Within DFT-PBEsol, AgAu2Fe4 (Cmmm, no. 65) is found to have a magnetic moment per atom of 1.5 μB per atom.

ordered Sn0.5Si0.375Ge0.125 (P3m1, no. 156) ((0001) biaxial strain, ε = -1.5%) was studied in PET-OMAD-S (machine-learned potential), where its atomic volume equals 27 Å³/atom.

ZnNbF6 (P312, no. 149) (10 GPa) was studied in DFT-PBEsol, where its wavenumber of the lowest-lying optical phonon at the Brillouin zone centre (negative if imaginary) equals 108.2 cm^-1.

Within r²SCAN+rVV10, Li2SrI4 (C2/m, no. 12) is found to have a theoretical electronic band gap of 4.5 eV.

Within DFT-r2SCAN, Fe5Pt6Al (Cmmm, no. 65) is found to have a density of states at the Fermi energy of 0.53 per eV per atom.

Within r²SCAN+U, Fe2(SeO4)3 (P21/c) is found to have an energy above the ground-state hull of 0.0 meV/atom and a mass density of 3.90 g/cm3.

Tm vacancy in CsTmZnSe3 (Cmcm) was studied in r²SCAN+rVV10 with HSE06 band edges (remark: further charges may be stable), where its zero-phonon line (ZPL) for electron capture at q = -2 equals 1.45 eV, its Franck–Condon relaxation energy on electron trapping by the -2 charge state equals 0.45 eV, its mean energy of the phonons coupled to electron capture by a center of charge -2 equals 18 meV, its lower bound on the electron–phonon coupling strength (Huang–Rhys S) for electron capture at defect charge -2 equals 25.0, its classical barrier for nonradiative electron capture in the -2 charge state equals 0.57 eV and its emission peak energy for radiative electron capture in charge state -2 equals 1.01 eV.

tetraarsenic triselenide (As4Se3) (R-3m, no. 166) (1.5 GPa) was studied in rVV10, where its wavenumber of the lowest-lying optical phonon at the Brillouin zone centre (negative if imaginary) equals 33.91 cm^-1.